Hf₃SeTe₂ (R32, no. 155)
functional: DFT (PBEsol)
computed energy band gap: 0.00 eV

Li8CeSe6 (R-3)
functional: hybrid DFT (HSE06)
computed energy band gap: 2.06 eV

Cs₆Sb₃Tl (P2₁/m, no. 11)
functional: r2SCAN+rVV10
computed energy band gap: 0.88 eV

BaCaSe₄Sr₂ (P2/m, no. 10)
functional: r2SCAN0
computed energy band gap: 3.90 eV

CoPd5C2 (C2)
functional: hybrid DFT (HSE06)
computed energy band gap: 0.00 eV

NbZn2Ga (P4/mmm)
functional: DFT (r2SCAN)
computed energy band gap: 0.00 eV

Cl₄KNbO (C2, no. 5)
functional: hybrid DFT (HSE06)
computed energy band gap: 3.68 eV

MnRu₃Sc₂ (P6₃/mmc, no. 194)
functional: DFT (r2SCAN)
computed energy band gap: 0.00 eV

silver indium telluride (I4̄2m, no. 121)
functional: DFT (PBEsol)
computed energy band gap: 1.00 eV
lab value: AgInTe2 (I-42d): band gap 1.0 eV (approximate)

Hf₂Rh₃RuZr₂ (P1, no. 1)
functional: HISS
computed energy band gap: 0.00 eV

AuFe₂Pd₃ (P4/mmm, no. 123), spin-paired calculation
functional: OFR2
computed energy band gap: 0.00 eV

Ta9O21(PO4) (I-4)
functional: hybrid DFT (HSE06)
computed energy band gap: 4.35 eV